Calculated properties

BaIn₂O₄ (P2₁/m, monoclinic), holes in the valence band; HSE06+SOC; Seebeck coefficient at 900 K (doping 1e+18 per cm³) 872 μV/K; Seebeck coefficient at 900 K (doping 1e+19 per cm³) 674 μV/K; Seebeck coefficient at 900 K (doping 1e+20 per cm³) 476 μV/K; Seebeck coefficient at 900 K (doping 1e+21 per cm³) 280 μV/K
ordered Mg₀.₁₂₅Zn₀.₈₇₅Se (F4̄3m, cubic), holes in the valence band; HSE06+SOC; Seebeck coefficient at 900 K (doping 1e+18 per cm³) 671 μV/K; Seebeck coefficient at 900 K (doping 1e+19 per cm³) 473 μV/K; Seebeck coefficient at 900 K (doping 1e+20 per cm³) 280 μV/K; Seebeck coefficient at 900 K (doping 1e+21 per cm³) 117 μV/K
terbium monobismuthide (TbBi) (Fm3̄m, cubic), holes in the valence band; HSE06; Seebeck coefficient at 900 K (doping 1e+18 per cm³) -13 μV/K; Seebeck coefficient at 900 K (doping 1e+19 per cm³) -13 μV/K; Seebeck coefficient at 900 K (doping 1e+20 per cm³) -11 μV/K; Seebeck coefficient at 900 K (doping 1e+21 per cm³) 12 μV/K
SrAlB3O7 (Cmme), holes; r²SCAN+SOC; Seebeck coefficient at 900 K (doping 1e+18 per cm³) 828 μV/K; Seebeck coefficient at 900 K (doping 1e+19 per cm³) 630 μV/K; Seebeck coefficient at 900 K (doping 1e+20 per cm³) 432 μV/K; Seebeck coefficient at 900 K (doping 1e+21 per cm³) 237 μV/K
Ca₃MoO₆ (P2₁/c, monoclinic), conduction-band electrons; HSE06+SOC; Seebeck coefficient at 900 K (doping 1e+18 per cm³) -768 μV/K; Seebeck coefficient at 900 K (doping 1e+19 per cm³) -570 μV/K; Seebeck coefficient at 900 K (doping 1e+20 per cm³) -373 μV/K; Seebeck coefficient at 900 K (doping 1e+21 per cm³) -187 μV/K
strontium orthovanadate (Sr₃V₂O₈) (R3̄m, rhombohedral), conduction-band electrons; r²SCAN+SOC; Seebeck coefficient at 900 K (doping 1e+18 per cm³) -809 μV/K; Seebeck coefficient at 900 K (doping 1e+19 per cm³) -611 μV/K; Seebeck coefficient at 900 K (doping 1e+20 per cm³) -413 μV/K; Seebeck coefficient at 900 K (doping 1e+21 per cm³) -216 μV/K
manganese tetraphosphide (MnP₄) (Cc, monoclinic), conduction-band electrons; r²SCAN+SOC (remark: The undoped crystal's own electrons and holes change the coefficient by 10 μV/K or more up to 10¹⁸ per cm³ at 600 K and up to 10²⁰ at 900 K, and the second set's often at heavier doping and lower temperature too. Those values, of which some even have their sign reversed, hang on the gap, and on giving electrons and holes the same relaxation time. r2SCAN usually makes a gap too narrow. HSE06 gives these bands a gap of 1.70 eV); Seebeck coefficient at 900 K (doping 1e+18 per cm³) 130 μV/K; Seebeck coefficient at 900 K (doping 1e+19 per cm³) -124 μV/K; Seebeck coefficient at 900 K (doping 1e+20 per cm³) -381 μV/K; Seebeck coefficient at 900 K (doping 1e+21 per cm³) -196 μV/K
Ba₂CaPd₃O₆ (Fmmm, orthorhombic), holes in the valence band; r²SCAN+SOC; Seebeck coefficient at 900 K (doping 1e+18 per cm³) 753 μV/K; Seebeck coefficient at 900 K (doping 1e+19 per cm³) 560 μV/K; Seebeck coefficient at 900 K (doping 1e+20 per cm³) 361 μV/K; Seebeck coefficient at 900 K (doping 1e+21 per cm³) 157 μV/K
Nb₉O₂₁(PO₄) (I4̄, tetragonal), conduction-band electrons; r²SCAN+SOC; Seebeck coefficient at 900 K (doping 1e+18 per cm³) -762 μV/K; Seebeck coefficient at 900 K (doping 1e+19 per cm³) -564 μV/K; Seebeck coefficient at 900 K (doping 1e+20 per cm³) -366 μV/K; Seebeck coefficient at 900 K (doping 1e+21 per cm³) -172 μV/K
NaYS2 (R-3m), electrons; r²SCAN+SOC; Seebeck coefficient at 900 K (doping 1e+18 per cm³) -687 μV/K; Seebeck coefficient at 900 K (doping 1e+19 per cm³) -489 μV/K; Seebeck coefficient at 900 K (doping 1e+20 per cm³) -294 μV/K; Seebeck coefficient at 900 K (doping 1e+21 per cm³) -124 μV/K
LuCuS2 (P3m1), electrons; HSE06+SOC; Seebeck coefficient at 900 K (doping 1e+18 per cm³) -764 μV/K; Seebeck coefficient at 900 K (doping 1e+19 per cm³) -566 μV/K; Seebeck coefficient at 900 K (doping 1e+20 per cm³) -369 μV/K; Seebeck coefficient at 900 K (doping 1e+21 per cm³) -178 μV/K
W2MoSe4S2 (P3m1), holes; HSE06+SOC; Seebeck coefficient at 900 K (doping 1e+18 per cm³) 376 μV/K; Seebeck coefficient at 900 K (doping 1e+19 per cm³) 364 μV/K; Seebeck coefficient at 900 K (doping 1e+20 per cm³) 188 μV/K; Seebeck coefficient at 900 K (doping 1e+21 per cm³) 88 μV/K
LiMgVO₄ (Cmcm, orthorhombic), holes in the valence band; HSE06+SOC; Seebeck coefficient at 900 K (doping 1e+18 per cm³) 792 μV/K; Seebeck coefficient at 900 K (doping 1e+19 per cm³) 593 μV/K; Seebeck coefficient at 900 K (doping 1e+20 per cm³) 397 μV/K; Seebeck coefficient at 900 K (doping 1e+21 per cm³) 212 μV/K
Bi₄SiSe₇ (P3̄m1, trigonal), holes in the valence band; HSE06+SOC; Seebeck coefficient at 900 K (doping 1e+18 per cm³) -118 μV/K; Seebeck coefficient at 900 K (doping 1e+19 per cm³) -76 μV/K; Seebeck coefficient at 900 K (doping 1e+20 per cm³) 226 μV/K; Seebeck coefficient at 900 K (doping 1e+21 per cm³) 125 μV/K
Ag₂CdSiS₄ (Pmn2₁, orthorhombic), holes in the valence band; r²SCAN+SOC; Seebeck coefficient at 900 K (doping 1e+18 per cm³) 692 μV/K; Seebeck coefficient at 900 K (doping 1e+19 per cm³) 495 μV/K; Seebeck coefficient at 900 K (doping 1e+20 per cm³) 301 μV/K; Seebeck coefficient at 900 K (doping 1e+21 per cm³) 130 μV/K
CuBe₂GaTe₄ (I4̄2m, tetragonal), conduction-band electrons; HSE06+SOC; Seebeck coefficient at 900 K (doping 1e+18 per cm³) -514 μV/K; Seebeck coefficient at 900 K (doping 1e+19 per cm³) -319 μV/K; Seebeck coefficient at 900 K (doping 1e+20 per cm³) -153 μV/K
CsIOF₄ (Pnma, orthorhombic), conduction-band electrons; r²SCAN+SOC (remark: The electrons are so heavy that they may hop rather than move in bands, which the calculation assumes); Seebeck coefficient at 900 K (doping 1e+18 per cm³) -779 μV/K; Seebeck coefficient at 900 K (doping 1e+19 per cm³) -581 μV/K; Seebeck coefficient at 900 K (doping 1e+20 per cm³) -382 μV/K; Seebeck coefficient at 900 K (doping 1e+21 per cm³) -178 μV/K
C14H16N14Zn (C2/m), holes; HSE06+SOC (remark: The holes are so heavy that they may hop rather than move in bands, which the calculation assumes); Seebeck coefficient at 900 K (doping 1e+18 per cm³) 785 μV/K; Seebeck coefficient at 900 K (doping 1e+19 per cm³) 587 μV/K; Seebeck coefficient at 900 K (doping 1e+20 per cm³) 388 μV/K; Seebeck coefficient at 900 K (doping 1e+21 per cm³) 186 μV/K
ordered SrSe₀.₅S₀.₅ (R3̄m, rhombohedral), holes in the valence band; HSE06+SOC; Seebeck coefficient at 900 K (doping 1e+18 per cm³) 671 μV/K; Seebeck coefficient at 900 K (doping 1e+19 per cm³) 474 μV/K; Seebeck coefficient at 900 K (doping 1e+20 per cm³) 283 μV/K; Seebeck coefficient at 900 K (doping 1e+21 per cm³) 130 μV/K
MgPtAu₂O₄ (P2/m, monoclinic), holes in the valence band; r²SCAN+SOC (remark: The undoped crystal's own electrons and holes change the coefficient by 10 μV/K or more up to 10¹⁹ per cm³ at 300 K, up to 10¹⁹ at 600 K and up to 10²⁰ at 900 K, and the second set's often at heavier doping and lower temperature too. Those values hang on the gap, and on giving electrons and holes the same relaxation time. r2SCAN usually makes a gap too narrow. HSE06 gives these bands a gap of 0.75 eV); Seebeck coefficient at 900 K (doping 1e+18 per cm³) 17 μV/K; Seebeck coefficient at 900 K (doping 1e+19 per cm³) 31 μV/K; Seebeck coefficient at 900 K (doping 1e+20 per cm³) 117 μV/K; Seebeck coefficient at 900 K (doping 1e+21 per cm³) 99 μV/K
ordered Zr₀.₅Ti₀.₅O₂ (I4₁/a, tetragonal), conduction-band electrons; HSE06+SOC; Seebeck coefficient at 900 K (doping 1e+18 per cm³) -836 μV/K; Seebeck coefficient at 900 K (doping 1e+19 per cm³) -637 μV/K; Seebeck coefficient at 900 K (doping 1e+20 per cm³) -439 μV/K; Seebeck coefficient at 900 K (doping 1e+21 per cm³) -242 μV/K
Cu2InAlSe2S2 (C2), electrons; r²SCAN+SOC (remark: The undoped crystal's own electrons and holes change the coefficient by 10 μV/K or more up to 10¹⁸ per cm³ at 900 K, and the second set's often at heavier doping and lower temperature too. Those values hang on the gap, and on giving electrons and holes the same relaxation time. r2SCAN usually makes a gap too narrow. HSE06 gives these bands a gap of 1.71 eV); Seebeck coefficient at 900 K (doping 1e+18 per cm³) -399 μV/K; Seebeck coefficient at 900 K (doping 1e+19 per cm³) -223 μV/K; Seebeck coefficient at 900 K (doping 1e+20 per cm³) -89 μV/K
BaSr₅S₆ (C2/m, monoclinic), conduction-band electrons; HSE06+SOC; Seebeck coefficient at 900 K (doping 1e+18 per cm³) -636 μV/K; Seebeck coefficient at 900 K (doping 1e+19 per cm³) -438 μV/K; Seebeck coefficient at 900 K (doping 1e+20 per cm³) -245 μV/K; Seebeck coefficient at 900 K (doping 1e+21 per cm³) -82 μV/K
Ba₃Bi₂O₆ (I4/mmm, tetragonal), conduction-band electrons; HSE06+SOC; Seebeck coefficient at 900 K (doping 1e+18 per cm³) -441 μV/K; Seebeck coefficient at 900 K (doping 1e+19 per cm³) -499 μV/K; Seebeck coefficient at 900 K (doping 1e+20 per cm³) -304 μV/K; Seebeck coefficient at 900 K (doping 1e+21 per cm³) -106 μV/K
SrAgSF (P4/nmm, tetragonal), holes in the valence band; r²SCAN+SOC; Seebeck coefficient at 900 K (doping 1e+18 per cm³) 748 μV/K; Seebeck coefficient at 900 K (doping 1e+19 per cm³) 550 μV/K; Seebeck coefficient at 900 K (doping 1e+20 per cm³) 351 μV/K; Seebeck coefficient at 900 K (doping 1e+21 per cm³) 155 μV/K
dipotassium pentasulfide (K₂S₅) (P2₁2₁2₁, orthorhombic), conduction-band electrons; HSE06+SOC; Seebeck coefficient at 900 K (doping 1e+18 per cm³) -714 μV/K; Seebeck coefficient at 900 K (doping 1e+19 per cm³) -516 μV/K; Seebeck coefficient at 900 K (doping 1e+20 per cm³) -319 μV/K; Seebeck coefficient at 900 K (doping 1e+21 per cm³) -130 μV/K
potassium tetrafluoroargentate (KAgF₄) (I4/mcm, tetragonal), holes in the valence band; HSE06+SOC; Seebeck coefficient at 900 K (doping 1e+18 per cm³) 846 μV/K; Seebeck coefficient at 900 K (doping 1e+19 per cm³) 648 μV/K; Seebeck coefficient at 900 K (doping 1e+20 per cm³) 450 μV/K; Seebeck coefficient at 900 K (doping 1e+21 per cm³) 252 μV/K
Ba₅Bi₂OSe (P4/mmm, tetragonal), conduction-band electrons; r²SCAN+SOC (remark: The undoped crystal's own electrons and holes change the coefficient by 10 μV/K or more up to 10¹⁸ per cm³ at 600 K and up to 10¹⁹ at 900 K, and the second set's often at heavier doping and lower temperature too. Those values, of which some even have their sign reversed, hang on the gap, and on giving electrons and holes the same relaxation time. r2SCAN usually makes a gap too narrow. HSE06 gives these bands a gap of 0.44 eV); Seebeck coefficient at 900 K (doping 1e+19 per cm³) -184 μV/K; Seebeck coefficient at 900 K (doping 1e+20 per cm³) -186 μV/K; Seebeck coefficient at 900 K (doping 1e+21 per cm³) -111 μV/K
KGaH₂ (Cmcm, orthorhombic), conduction-band electrons; r²SCAN+SOC; Seebeck coefficient at 900 K (doping 1e+18 per cm³) -506 μV/K; Seebeck coefficient at 900 K (doping 1e+19 per cm³) -312 μV/K; Seebeck coefficient at 900 K (doping 1e+20 per cm³) -148 μV/K
Cu2CdSnTe3S (Cm), electrons; HSE06+SOC; Seebeck coefficient at 900 K (doping 1e+18 per cm³) -331 μV/K; Seebeck coefficient at 900 K (doping 1e+19 per cm³) -299 μV/K; Seebeck coefficient at 900 K (doping 1e+20 per cm³) -140 μV/K
Mg3N2 (Ia-3), electrons; r²SCAN+SOC; Seebeck coefficient at 900 K (doping 1e+18 per cm³) -443 μV/K; Seebeck coefficient at 900 K (doping 1e+19 per cm³) -250 μV/K; Seebeck coefficient at 900 K (doping 1e+20 per cm³) -94 μV/K
CsGaS₂-mC16, conduction-band electrons; HSE06+SOC; Seebeck coefficient at 900 K (doping 1e+18 per cm³) -712 μV/K; Seebeck coefficient at 900 K (doping 1e+19 per cm³) -514 μV/K; Seebeck coefficient at 900 K (doping 1e+20 per cm³) -320 μV/K